1. cubic B7ClNi3O13 boracite: r²SCAN+U shifted to the HSE06 gap E_onset (direct absorption, α = 10/μm) 4.85 eV, coefficient of direct absorption for 589 nm light 0.00 per μm, ideal PCE at 0.5 μm absorber thickness (direct transitions only) 0.0 %
2. I6NaRb2Sc [Fm-3m, #225]: r²SCAN+rVV10 shifted to the HSE06 gap E_onset (direct absorption, α = 10/μm) 3.77 eV, coefficient of direct absorption for 589 nm light 0.00 per μm, ideal PCE at 0.5 μm absorber thickness (direct transitions only) 1.4 %
3. Br6Cs2NaSm [Fm-3m, #225]: r²SCAN+rVV10 shifted to the HSE06 gap E_onset (direct absorption, α = 10/μm) 5.68 eV, coefficient of direct absorption for 589 nm light 0.00 per μm, ideal PCE at 0.5 μm absorber thickness (direct transitions only) 0.0 %
4. Cs3F6Fe [Fm-3m, #225]: r²SCAN+U shifted to the HSE06 gap E_onset (direct absorption, α = 10/μm) 6.39 eV, coefficient of direct absorption for 589 nm light 0.00 per μm, ideal PCE at 0.5 μm absorber thickness (direct transitions only) 0.0 %
5. K2LaNpO6 [Fm-3m]: r²SCAN shifted to the HSE06 gap + SOC E_onset (direct absorption, α = 10/μm) 4.48 eV, coefficient of direct absorption for 589 nm light 0.00 per μm, ideal PCE at 0.5 μm absorber thickness (direct transitions only) 2.9 %
6. double perovskite Ba2NiO6W: r²SCAN+U shifted to the HSE06 gap E_onset (direct absorption, α = 10/μm) 4.96 eV, coefficient of direct absorption for 589 nm light 0.00 per μm, ideal PCE at 0.5 μm absorber thickness (direct transitions only) 0.0 %
7. K6YbBr8 [Fm-3m]: r²SCAN+rVV10 shifted to the HSE06 gap E_onset (direct absorption, α = 10/μm) 7.75 eV, coefficient of direct absorption for 589 nm light 0.00 per μm, ideal PCE at 0.5 μm absorber thickness (direct transitions only) 2.3 %